Simulation summary

crystal  space group  system  theory  Seebeck coefficient with 10¹⁹ electrons per cm³ at 900 K, with scattering in proportion to the density of states [μV/K]  Seebeck coefficient with 10¹⁹ holes per cm³ at 900 K, with scattering in proportion to the density of states [μV/K]
Zn4SbAsI2  I-42m  temperature: 900, bands: hse06, doping: 19  Boltzmann transport with scattering in proportion to the density of states (r2SCAN's bands fitted to HSE06's, with spin-orbit coupling)  -208  403